| compound | space group | theory | smallest vertical gap to the next band up among states near the conduction band edge [eV] | electron effective mass in the lightest direction [m_0] | effective electron mass m<sub>n</sub>* in the direction of largest mass [m_0] | energy separation between the CBM and the opposite-spin conduction band edge [eV] | energy separation to the next conduction band at the CBM [eV] | smallest energy separation to the next band among states near the valence band maximum [eV] |
|---|---|---|---|---|---|---|---|---|
| ordered Cd<sub>0.5</sub>Zn<sub>0.5</sub>Se | P-4m2 | r2SCAN+rVV10 | 2.03 | 0.11 | 0.12 | 0.00 | 2.12 | 0.00 |